DFT results

- Mg4SSe3 (space group Pmm2): MACE-MPA-0 (machine-learned potential) cell volume 209.5 Å³, number of formula units Z 1
- NaSbSe2 (space group R-3m): HSE06 unit cell volume (hexagonal axes, Z = 3) 309.7 Å³
- AlRh (space group C2/m): PET-MAD-S 1.6 (machine-learned potential) unit-cell volume (8 atoms) 109.5 Å³
- tellurantimony (Sb2Te3): PET-MAD-S 1.6+D3(BJ) (machine-learned potential) conventional cell volume (hexagonal axes, Z = 3) 493.3 Å³
- CoPd (space group P-6m2): PBEsol unit cell volume 25.50 Å³, number of atoms in the cell 2, volume per atom 12.75 Å³
- CsKMn2F6 (space group P4/mmm): PBE+U unit-cell volume 161.8 Å³, number of formula units Z 1, volume per atom 16.18 Å³
- BaAg2Ga3 (space group P6/mmm): HSE06 volume of the unit cell 130.9 Å³, number of formula units Z 1
- BiSeCl (space group Pnma): PET-OMAD-S+D3(BJ) (machine-learned potential) unit cell volume (Z = 4) 304.5 Å³, volume per atom 25.37 Å³
- MgCu2HfTe4 (space group I-42m): PET-OMAD-S (machine-learned potential) cell volume V (Z = 2) 467.9 Å³
- Ga2AlN3 (space group I-4m2): PBEsol+D3(BJ) conventional cell volume (12 atoms) 132.1 Å³
- Mg3BN3 (space group P4/mmm): MS0 conventional cell volume 74.22 Å³, number of atoms in the cell 7
- TiSiC2 (space group Pmn21): r²SCAN unit-cell volume 93.56 Å³, number of atoms in the cell 8
- MgRuAs (space group P-62m): r²SCAN+SOC unit cell volume (9 atoms) 140.2 Å³
- ThSiN (space group R-3m): r²SCAN+D4 volume of the conventional unit cell (hexagonal axes, Z = 6) 344.3 Å³
- In3AlAs4 (space group R3m): HSE12s cell volume (hexagonal axes) 646.3 Å³, number of formula units Z 3, volume per atom 26.93 Å³
- NaFeO2 (space group Pna21): r²SCAN cell volume V 215.0 Å³, number of atoms in the cell 16
- Ti2WFe3 (space group P4/mmm): PBEsol unit cell volume (Z = 1) 75.72 Å³
- Y2PdRh (space group P4/mmm): LDA cell volume V (4 atoms) 77.81 Å³
- PtCu3 (space group Pm-3m): PBE conventional cell volume 51.64 Å³, number of atoms in the cell 4
- ScMg2Cu (space group Cmcm): r²SCAN volume of the unit cell 313.9 Å³, number of atoms in the cell 16
- Al4AsP3 (space group Amm2): PET-OMat-S+D3(BJ) (machine-learned potential) unit-cell volume 333.6 Å³, number of formula units Z 2, volume per atom 20.85 Å³
- CdCu2GeTeSe3 (space group Cm): PET-OMat-S+D3(BJ) (machine-learned potential) volume of the unit cell 385.7 Å³, number of atoms in the cell 16
- Hg3Zn2S5 (space group R3m): PBEsol cell volume (hexagonal axes) 683.2 Å³, number of formula units Z 3, volume per atom 22.77 Å³
- BaZr3O6 (space group R32): PBEsol volume of the conventional unit cell (hexagonal axes, 30 atoms) 408.5 Å³
- CaAuPdGe2 (space group I-4m2): PET-OMat-S (machine-learned potential) unit cell volume (Z = 2) 201.6 Å³
- TiLi2Al (space group Fm-3m): r²SCAN unit cell volume (16 atoms) 235.1 Å³
- In5Bi (space group R32): PET-MAD-S 1.6 (machine-learned potential) volume of the conventional unit cell (hexagonal axes, Z = 3) 492.9 Å³
- Ba2Li2HfS5 (space group C2/m): r²SCAN unit cell volume (Z = 2) 467.2 Å³
- H2AlCl5 (space group P1): rev-vdW-DF2 unit cell volume 181.4 Å³, number of atoms in the cell 8, volume per atom 22.68 Å³
- ordered In0.75Ga0.25Se (space group Cm): PBE+D3(BJ) volume of the unit cell 449.3 Å³, number of atoms in the cell 16, volume per atom 28.08 Å³
- Ga4N3P (space group Pm): r²SCAN cell volume (8 atoms) 107.1 Å³
- Pr4Ru3Rh12Hg9B8 (space group P6/mmm): r²SCAN cell volume 599.8 Å³, number of atoms in the cell 36